Computed values

Task: estimate the r2SCAN meta-GGA result for InSn2SbO8 (C2/c).
Answer: density 6.99 g/cm³, energy above competing phases 15 meV/atom and cohesive energy 4.63 eV/atom

Q: What does r2SCAN meta-GGA give for YFe2Ge2 (I4/mmm) (treated as non-magnetic)?
A: The density is 7.27 g/cm³, the cohesive energy is 4.51 eV/atom and the states at Fermi level is 0.795 per eV per atom.

Q: What does r2SCAN+rVV10 give for Sc2Si5Sb3 (P21/m)?
A: The density is 4.19 g/cm³, the energy above competing phases is 98 meV/atom, the cohesive energy is 4.44 eV/atom and the states at Fermi level is 0.09 per eV per atom.

Task: estimate the r2SCAN meta-GGA result for IrAlSi (Aea2).
Answer: density 9.24 g/cm³ and cohesive energy 5.96 eV/atom

Q: What does r2SCAN meta-GGA give for LaCu5Si (P-62m)?
A: The density is 7.21 g/cm³, the energy above competing phases is 102 meV/atom, the cohesive energy is 4.20 eV/atom and the states at Fermi level is 0.42 per eV per atom.

Q: What does r2SCAN+rVV10 give for a-Si0.84Sr0.16O0.349N0.994 (remark: a learned potential made the glass)?
A: The density is 3.181 g/cm³, the Young's modulus is 151.526 GPa, the mean coordination of the cations is 4.466, the mean bond length is 1.982 Å and the formation energy is -1.595 eV/atom.

Task: estimate the r2SCAN meta-GGA result for Ca2NiSi3 (Fmmm).
Answer: density 3.11 g/cm³, energy above competing phases 8 meV/atom, cohesive energy 4.41 eV/atom and states at Fermi level 0.37 per eV per atom

Task: estimate the HSE06+D3 result for NbSCl2 (C2).
Answer: density 3.411 g/cm³, mean distance to the nearest neighbour 2.304 Å, lattice constant a 12.03 Å, lattice constant b 4.958 Å, lattice constant c 6.684 Å and β of the conventional cell 106.8 °

Task: estimate the r2SCAN+rVV10 result for a-Hf0.86La0.14O1.761N0.112 (remark: a learned potential made the glass).
Answer: density 9.165 g/cm³, Young's modulus 141.983 GPa, mean coordination of the cations 6.466, mean bond length 2.180 Å and formation energy -3.624 eV/atom

Q: What does r2SCAN+rVV10 give for Mg5Pd5Sb (P3m1)?
A: The density is 6.92 g/cm³, the energy above competing phases is 8 meV/atom, the cohesive energy is 3.78 eV/atom and the states at Fermi level is 0.29 per eV per atom.

Q: What does r2SCAN meta-GGA give for Sc4Mn (I4/m) (treated as non-magnetic)?
A: The density is 3.66 g/cm³, the cohesive energy is 3.72 eV/atom and the states at Fermi level is 0.843 per eV per atom.

Q: What does r2SCAN meta-GGA give for LuSnSbO6 (P312)?
A: The density is 7.42 g/cm³, the energy above competing phases is 31 meV/atom and the cohesive energy is 5.35 eV/atom.

Task: estimate the r2SCAN meta-GGA result for ZrRhCu2 (I4/mmm).
Answer: density 9.23 g/cm³, energy above competing phases 3 meV/atom, cohesive energy 5.16 eV/atom and states at Fermi level 0.33 per eV per atom

Task: estimate the r2SCAN+rVV10 result for amorphous 56ZnO–31.1GeO2–9.3MgO–3.6Ga2O3 (mol%) (remark: a learned potential made the glass).
Answer: density 4.98 g/cm³

Task: estimate the rev-vdW-DF2 result for C5H4 (Cm).
Answer: density 1.40 g/cm³

Q: What does r2SCAN meta-GGA give for Ba2TiSnO6 (Fm-3m)?
A: The density is 6.655 g/cm³, the mean distance to the nearest neighbour is 2.171 Å, the lattice constant a is 8.124 Å and the mean distance from the Ba site to its 12 nearest neighbours is 2.873 Å.